First-principles data

Compound	Space group	Functional	Result	measured
CdIn$_2$S$_4$	I$\bar{4}$	r²SCAN	mass per unit volume 4.25 g/cm^3; energy relative to the most stable decomposition products 41 meV atom⁻¹	CdIn2S4 (Fd-3m): density 5 g/cm³
ThUSb$_4$	P4mm	r2SCAN+rVV10	mass per unit volume 9.31 g/cm^3; energy relative to the most stable decomposition products -4 meV atom⁻¹; cohesive energy of the solid 4.66 eV/atom; DOS at E$_F$ 0.39 per eV per atom	-
SnGeSe2	R-3m	PBE	mass per unit volume 5.75 g/cm^3; cohesive energy of the solid 3.35 eV/atom; DOS at E$_F$ 0.01 per eV per atom	-
Ti$_3$FeOs$_4$	Im$\bar{3}$m	r²SCAN	mass per unit volume 14.00 g/cm^3; energy relative to the most stable decomposition products 66 meV atom⁻¹; cohesive energy of the solid 6.94 eV/atom; DOS at E$_F$ 0.48 per eV per atom	-
MgAs$_2$O$_4$	P2$_1$/c	r²SCAN	mass per unit volume 3.83 g/cm^3; energy relative to the most stable decomposition products 40 meV atom⁻¹; cohesive energy of the solid 4.47 eV/atom	-
Hf2ZrTiH4	Cmmm	r²SCAN	mass per unit volume 8.67 g/cm^3; energy relative to the most stable decomposition products 27 meV atom⁻¹; cohesive energy of the solid 4.49 eV/atom; DOS at E$_F$ 0.37 per eV per atom	-
Hf5Zr4C	P-3m1	r²SCAN	mass per unit volume 10.00 g/cm^3; cohesive energy of the solid 6.38 eV/atom; DOS at E$_F$ 1.14 per eV per atom	-
CsH	Fd$\bar{3}$m	r2SCAN+rVV10	mass per unit volume 3.64 g/cm^3; energy relative to the most stable decomposition products 430 meV atom⁻¹; cohesive energy of the solid 1.43 eV/atom	CsH (Fm-3m): cohesive energy 82 kcal/mol; CsH (rock salt, Fm-3m): density 3.42 g/cm³ (direct determination)